Calculated properties

Calculations on Sc/Se site exchange in ScSe5 in #63 (charge: 0) with r²SCAN+rVV10 (remark: Another defect let the crystal relax to a form that is 7 meV per atom lower, so the crystal may be unstable, though in a metal so small a gain may come from the sampling of k-points) yield a formation energy of a pair of neighbouring anti-site defects of 1.00 eV.